We ran hybrid DFT (HSE06) on Pd3Au3InSb (Pm) and found that its conventional cell volume is 139.1 Å³ and its number of atoms in the cell is 8.
When Pb2TiMoO6 (I4/m) is calculated with CHGNet 0.3.0 (machine-learned potential), the cell volume V is 263.3 Å³ and the number of atoms in the cell is 20.
When Hg2SbF6 (C2/m) is calculated with r2SCAN+D4, the conventional cell volume (36 atoms) is 634.7 Å³ and the volume per atom is 17.63 Å³.
We ran MACE-MPA-0 (machine-learned potential) on CsYHgS3 (Cmcm) and found that its cell volume V (24 atoms) is 721.7 Å³ and its volume per atom is 30.07 Å³.
We ran DFT (PBE) on NbSeS (P-3m1) and found that its cell volume is 140.6 Å³ and its number of atoms in the cell is 6.
We ran DFT (PBEsol) on In5Ga2N7 (R3m) and found that its unit cell volume (hexagonal axes, 42 atoms) is 601.0 Å³.
When RbCu2ICl2 (P21/m) is calculated with r2SCAN+rVV10, the unit cell volume is 308.6 Å³ and the number of formula units Z is 2.
When MgIr2Al (Pmma) is calculated with DFT (r2SCAN), the cell volume (Z = 2) is 111.9 Å³.
We ran DFT (r2SCAN) on Mg5NiAu6 (Immm) and found that its unit cell volume is 402.0 Å³ and its number of atoms in the cell is 24.
We ran PBE+D3(BJ) on MgHg2SnO5 (P3m1) and found that its unit-cell volume is 125.3 Å³ and its number of formula units Z is 1.
We ran DFT (PBEsol) on In4BP5 (R3m) and found that its volume of the unit cell (hexagonal axes) is 679.3 Å³ and its number of atoms in the cell is 30.
When TiTa5W6 (Immm) is calculated with DFT (r2SCAN), the conventional cell volume is 399.8 Å³ and the number of atoms in the cell is 24.
When Cd6S5Se (C222) is calculated with Stillinger-Weber (force field), the unit cell volume is 607.0 Å³ and the number of formula units Z is 2.
When elemental sodium (Na) (I4/mmm) is calculated with DFT (r2SCAN), the cell volume (2 atoms) is 75.31 Å³ and the volume per atom is 37.66 Å³.
When NbMo2WS8 (P-6m2) is calculated with PBE+D3(BJ), the cell volume V (Z = 1) is 211.0 Å³.
When TiSiC2 (P63mc) is calculated with DFT (PBEsol), the unit cell volume is 92.66 Å³ and the number of atoms in the cell is 8.
When Ti2PdZn (P4/mmm) is calculated with DFT (PBEsol), the volume of the unit cell is 60.39 Å³, the number of atoms in the cell is 4 and the volume per atom is 15.10 Å³.
We ran DFT (PBEsol) on BaPbHf2O6 (Pmm2) and found that its cell volume is 141.6 Å³ and its number of atoms in the cell is 10.
When YRu3P4 (P21/m) is calculated with r2SCAN+rVV10, the volume of the conventional unit cell is 238.6 Å³, the number of formula units Z is 2 and the volume per atom is 14.91 Å³.
When Sr4HgPb2 (R-3m) is calculated with DFT (r2SCAN), the volume of the unit cell (hexagonal axes, 21 atoms) is 792.9 Å³.
When SnSi2 (I-4m2) is calculated with DFT (PBEsol), the conventional cell volume (12 atoms) is 293.1 Å³.
We ran r2SCAN+rVV10 on Pt7Sb (Fm-3m) and found that its unit-cell volume (32 atoms) is 503.0 Å³ and its volume per atom is 15.72 Å³.
We ran revPBE on Co2ZrSi2 (Fmmm) and found that its volume of the conventional unit cell (20 atoms) is 275.8 Å³.
We ran r2SCAN+U on Mn2Tc3O8 (R3m) and found that its unit-cell volume (hexagonal axes) is 460.2 Å³ and its number of formula units Z is 3.
We ran DFT (PBE) on CeCo5P3 (Cmcm) and found that its conventional cell volume is 464.0 Å³ and its number of formula units Z is 4.
When Co2MnGe (Fm-3m) is calculated with revPBE+D3, the cell volume V (Z = 4) is 181.1 Å³ and the volume per atom is 11.32 Å³.
We ran DFT (PBE) on Pt5InAs (P4/mmm) and found that its unit-cell volume is 117.9 Å³ and its number of atoms in the cell is 7.
When Bi3SbS4O4 (Amm2) is calculated with DFT (r2SCAN), the conventional cell volume is 445.9 Å³ and the number of formula units Z is 2.
When ScPSe3 (P21/m) is calculated with DFT (PBEsol), the cell volume V is 223.2 Å³ and the number of atoms in the cell is 10.
We ran PET-OMat-S (machine-learned potential) on CuSiP2 (I-42d) and found that its unit cell volume is 288.7 Å³, its number of atoms in the cell is 16 and its volume per atom is 18.04 Å³.
We ran DFT (r2SCAN) on Mn2CrGe (Fm-3m) and found that its unit cell volume is 234.1 Å³ and its number of atoms in the cell is 16.
When Ba4CaTe5 (R-3m) is calculated with PET-OMat-S (machine-learned potential), the volume of the conventional unit cell (hexagonal axes, 30 atoms) is 1261 Å³ and the volume per atom is 42.03 Å³.